Simulation summary

| compound | symmetry | method | result |
|---|---|---|---|
| trigonal Mg5Ti2Nb2C3O6 | P-3m1 | r2SCAN | cell volume 180.2 Å³; number of atoms in the cell 18 |
| monoclinic Sc2AlBP4 | Cm | r2SCAN | cell volume (Z = 2) 308.5 Å³ |
| orthorhombic In2Te5 | Cmc2_1 | PET-MAD-S 1.6+D3(BJ) (machine-learned potential) | cell volume 967.6 Å³; number of formula units Z 4 |
| monoclinic Mo2WIr3AlGe2 | Pm | r2SCAN | cell volume 134.5 Å³; number of formula units Z 1; volume per atom 14.94 Å³ |
| Ga2AlP3 | P63mc | r2SCAN | cell volume 244.4 Å³; number of formula units Z 2 |
| SnClI3 | P63mc | rev-vdW-DF2 | cell volume 432.3 Å³; number of atoms in the cell 10 |
| monoclinic Mg4Ag5Au | C2/m | r2SCAN | cell volume (20 atoms) 354.4 Å³; volume per atom 17.72 Å³ |
| rhombohedral U2Ru3Si | R-3m | PBE | cell volume (hexagonal axes) 299.3 Å³; number of atoms in the cell 18; volume per atom 16.63 Å³ |
| tetragonal BAl4N2As3 | I-4m2 | PBEsol | cell volume (Z = 2) 303.6 Å³ |
| Mg2NbN3 | C2/c | r2SCAN | cell volume 293.5 Å³; number of formula units Z 4; volume per atom 12.23 Å³ |
| tetragonal Hf3ZrO8 | I-42m | r2SCAN | cell volume 267.5 Å³; number of formula units Z 2 |
| W | Im-3m | PBEsol | cell volume 31.45 Å³; number of atoms in the cell 2 |
| rhombohedral HfGeS2 | R-3m | HSE06 | cell volume (hexagonal axes, 12 atoms) 266.0 Å³; volume per atom 22.16 Å³ |
| monoclinic Ag2BiAsO6 | C2 | r2SCAN | cell volume 274.7 Å³; number of formula units Z 2 |
| monoclinic Hf2NbVN4 | Cm | PET-OMat-S (machine-learned potential) | cell volume (Z = 2) 176.6 Å³; volume per atom 11.04 Å³ |
| CaGeTe2 | C2/m | WC | cell volume 230.0 Å³; number of atoms in the cell 8 |